{"formula": "Ni25Ge9", "sg": "P-3", "xc": "DFT-r2SCAN", "number of electrons in occupied 3d states per Ni atom": 8.9, "EF-referenced center of mass of the occupied Ni 3d partial DOS [eV]": -1.92, "number of electrons in occupied 4s states per Ge atom": 1.4, "EF-referenced center of mass of the occupied Ge 4s partial DOS [eV]": -10.09, "number of electrons in occupied 4p states per Ge atom": 3.2, "EF-referenced center of mass of the occupied Ge 4p partial DOS [eV]": -4.73}
{"formula": "Rb2NaBr3", "sg": "C2/c", "xc": "r2SCAN+rVV10", "number of electrons in occupied 4p states per Rb atom": 6.0, "band center ε_4p − E_VBM of occupied Rb states [eV]": -8.84, "number of electrons in occupied 4p states per Br atom": 5.8, "band center ε_4p − E_VBM of occupied Br states [eV]": -0.61}
{"formula": "Sc3Cu9Ga2", "sg": "Immm", "xc": "DFT-r2SCAN", "number of electrons in occupied 3d states per Sc atom": 1.9, "EF-referenced center of mass of the occupied Sc 3d partial DOS [eV]": -2.11, "number of electrons in occupied 3d states per Cu atom": 9.7, "EF-referenced center of mass of the occupied Cu 3d partial DOS [eV]": -3.29, "number of electrons in occupied 4s states per Ga atom": 1.3, "EF-referenced center of mass of the occupied Ga 4s partial DOS [eV]": -6.89}
{"formula": "SrSc4Ni5", "sg": "P4/mmm", "xc": "DFT-r2SCAN", "number of electrons in occupied 3d states per Sc atom": 2.0, "EF-referenced center of mass of the occupied Sc 3d partial DOS [eV]": -2.11, "number of electrons in occupied 3d states per Ni atom": 8.9, "EF-referenced center of mass of the occupied Ni 3d partial DOS [eV]": -1.90}
{"formula": "Ti4Mn3Ga", "sg": "P4/mmm", "xc": "DFT-r2SCAN", "number of electrons in occupied 4p states per Ga atom": 2.6, "EF-referenced center of mass of the occupied Ga 4p partial DOS [eV]": -2.99}
{"formula": "Rb3TlCr2O8", "sg": "P-3m1", "xc": "DFT-r2SCAN", "number of electrons in occupied 4p states per Rb atom": 6.0, "band center ε_4p − E_VBM of occupied Rb states [eV]": -9.05, "number of electrons in occupied 6s states per Tl atom": 1.8, "band center ε_6s − E_VBM of occupied Tl states [eV]": -2.50, "number of electrons in occupied 6p states per Tl atom": 0.5, "band center ε_6p − E_VBM of occupied Tl states [eV]": -3.40}
{"formula": "AuZn8", "sg": "I4/mmm", "xc": "DFT-r2SCAN", "number of electrons in occupied 5d states per Au atom": 9.8, "EF-referenced center of mass of the occupied Au 5d partial DOS [eV]": -5.52, "number of electrons in occupied 3d states per Zn atom": 10, "EF-referenced center of mass of the occupied Zn 3d partial DOS [eV]": -8.02}
{"formula": "Tl2HgO2", "sg": "P21/c", "xc": "r2SCAN+rVV10", "number of electrons in occupied 6s states per Tl atom": 1.6, "band center ε_6s − E_VBM of occupied Tl states [eV]": -3.68, "number of electrons in occupied 6p states per Tl atom": 0.9, "band center ε_6p − E_VBM of occupied Tl states [eV]": -2.99, "number of electrons in occupied 5d states per Hg atom": 9.6, "band center ε_5d − E_VBM of occupied Hg states [eV]": -6.67}
{"formula": "Ba2N2Te", "sg": "C2/m", "xc": "r2SCAN+rVV10", "number of electrons in occupied 5p states per Ba atom": 6.0, "band center ε_5p − E_VBM of occupied Ba states [eV]": -13.45, "number of electrons in occupied 2p states per N atom": 3.6, "band center ε_2p − E_VBM of occupied N states [eV]": -5.30, "number of electrons in occupied 5s states per Te atom": 1.8, "band center ε_5s − E_VBM of occupied Te states [eV]": -10.15}
{"formula": "Sc2IrGa", "sg": "P4/mmm", "xc": "DFT-r2SCAN", "number of electrons in occupied 3d states per Sc atom": 1.9, "EF-referenced center of mass of the occupied Sc 3d partial DOS [eV]": -2.41, "number of electrons in occupied 5d states per Ir atom": 8.0, "EF-referenced center of mass of the occupied Ir 5d partial DOS [eV]": -2.91, "number of electrons in occupied 4s states per Ga atom": 1.2, "EF-referenced center of mass of the occupied Ga 4s partial DOS [eV]": -6.90}
{"formula": "NaScV2O7", "sg": "C2", "xc": "DFT-r2SCAN", "number of electrons in occupied 3d states per Sc atom": 1.1, "band center ε_3d − E_VBM of occupied Sc states [eV]": -2.44, "number of electrons in occupied 3d states per V atom": 2.9, "band center ε_3d − E_VBM of occupied V states [eV]": -2.93, "number of electrons in occupied 2p states per O atom": 4.8, "band center ε_2p − E_VBM of occupied O states [eV]": -1.83}
{"formula": "HfNi15Al4", "sg": "P4/mmm", "xc": "DFT-r2SCAN", "number of electrons in occupied 5d states per Hf atom": 3.3, "EF-referenced center of mass of the occupied Hf 5d partial DOS [eV]": -3.26, "number of electrons in occupied 3d states per Ni atom": 8.9, "EF-referenced center of mass of the occupied Ni 3d partial DOS [eV]": -2.04, "number of electrons in occupied 3p states per Al atom": 2.4, "EF-referenced center of mass of the occupied Al 3p partial DOS [eV]": -4.32}
{"formula": "Cu6AuAl", "sg": "P-6m2", "xc": "DFT-r2SCAN", "number of electrons in occupied 3d states per Cu atom": 9.8, "EF-referenced center of mass of the occupied Cu 3d partial DOS [eV]": -3.10, "number of electrons in occupied 5d states per Au atom": 9.7, "EF-referenced center of mass of the occupied Au 5d partial DOS [eV]": -5.24, "number of electrons in occupied 3p states per Al atom": 2.8, "EF-referenced center of mass of the occupied Al 3p partial DOS [eV]": -3.92}
{"formula": "VRh8Ga2", "sg": "C2/m", "xc": "DFT-r2SCAN", "number of electrons in occupied 4p states per Ga atom": 2.2, "EF-referenced center of mass of the occupied Ga 4p partial DOS [eV]": -4.03}
{"formula": "LiLaBi2", "sg": "P4/nmm", "xc": "r2SCAN+rVV10", "number of electrons in occupied 5d states per La atom": 2.1, "number of electrons in occupied 4f states per La atom": 0.2, "EF-referenced center of mass of the occupied La 4f partial DOS [eV]": -0.97, "number of electrons in occupied 6s states per Bi atom": 1.7, "EF-referenced center of mass of the occupied Bi 6s partial DOS [eV]": -10.30, "number of electrons in occupied 6p states per Bi atom": 3.6}
{"formula": "CsMnZrSe3", "sg": "Cmcm", "xc": "r2SCAN+rVV10", "number of electrons in occupied 5p states per Cs atom": 6.0, "EF-referenced center of mass of the occupied Cs 5p partial DOS [eV]": -9.69, "number of electrons in occupied 3d states per Mn atom": 5.5, "EF-referenced center of mass of the occupied Mn 3d partial DOS [eV]": -3.41, "number of electrons in occupied 4d states per Zr atom": 2.9, "number of electrons in occupied 4p states per Se atom": 4.8}
{"formula": "Ba2IrO4", "sg": "P4/mmm", "xc": "DFT-r2SCAN", "number of electrons in occupied 5p states per Ba atom": 5.9, "band center ε_5p − E_VBM of occupied Ba states [eV]": -11.86, "number of electrons in occupied 5d states per Ir atom": 6.6, "band center ε_5d − E_VBM of occupied Ir states [eV]": -3.72, "number of electrons in occupied 2p states per O atom": 5.0, "band center ε_2p − E_VBM of occupied O states [eV]": -3.01}
{"formula": "Ca2GaGeN", "sg": "P21/m", "xc": "DFT-r2SCAN", "number of electrons in occupied 4p states per Ge atom": 3.6, "band center ε_4p − E_VBM of occupied Ge states [eV]": -2.26, "number of electrons in occupied 2p states per N atom": 4.6, "band center ε_2p − E_VBM of occupied N states [eV]": -3.07}
{"formula": "SrAg8In4", "sg": "I4/mmm", "xc": "DFT-r2SCAN", "number of electrons in occupied 4d states per Ag atom": 9.8, "EF-referenced center of mass of the occupied Ag 4d partial DOS [eV]": -5.00, "number of electrons in occupied 5s states per In atom": 1.2, "EF-referenced center of mass of the occupied In 5s partial DOS [eV]": -6.25, "number of electrons in occupied 5p states per In atom": 2.7, "EF-referenced center of mass of the occupied In 5p partial DOS [eV]": -3.11}
{"formula": "Sc2HfPt3Ge3", "sg": "Amm2", "xc": "DFT-r2SCAN", "number of electrons in occupied 4s states per Ge atom": 1.4, "EF-referenced center of mass of the occupied Ge 4s partial DOS [eV]": -9.72, "number of electrons in occupied 4p states per Ge atom": 3.2, "EF-referenced center of mass of the occupied Ge 4p partial DOS [eV]": -3.90}
{"formula": "Sc3Pd2", "sg": "P4/mbm", "xc": "DFT-r2SCAN", "number of electrons in occupied 3d states per Sc atom": 1.7, "EF-referenced center of mass of the occupied Sc 3d partial DOS [eV]": -1.92, "number of electrons in occupied 4d states per Pd atom": 9.3, "EF-referenced center of mass of the occupied Pd 4d partial DOS [eV]": -3.82}
{"formula": "CrFe5Ir6", "sg": "Immm", "xc": "DFT-r2SCAN", "number of electrons in occupied 3d states per Cr atom": 4.9, "EF-referenced center of mass of the occupied Cr 3d partial DOS [eV]": -2.57, "number of electrons in occupied 3d states per Fe atom": 6.4, "EF-referenced center of mass of the occupied Fe 3d partial DOS [eV]": -3.85, "number of electrons in occupied 5d states per Ir atom": 8.1, "EF-referenced center of mass of the occupied Ir 5d partial DOS [eV]": -3.42}
{"formula": "RbZnSbTe3", "sg": "Cmcm", "xc": "r2SCAN+rVV10", "number of electrons in occupied 4p states per Rb atom": 6.0, "EF-referenced center of mass of the occupied Rb 4p partial DOS [eV]": -11.57, "number of electrons in occupied 3d states per Zn atom": 10, "EF-referenced center of mass of the occupied Zn 3d partial DOS [eV]": -7.15, "number of electrons in occupied 5s states per Sb atom": 1.9, "EF-referenced center of mass of the occupied Sb 5s partial DOS [eV]": -8.83}
{"formula": "Ta4CoCu", "sg": "P4/mcc", "xc": "DFT-r2SCAN", "number of electrons in occupied 5d states per Ta atom": 4.1, "EF-referenced center of mass of the occupied Ta 5d partial DOS [eV]": -2.13, "number of electrons in occupied 3d states per Co atom": 7.8, "EF-referenced center of mass of the occupied Co 3d partial DOS [eV]": -2.30, "number of electrons in occupied 3d states per Cu atom": 9.5, "EF-referenced center of mass of the occupied Cu 3d partial DOS [eV]": -3.95}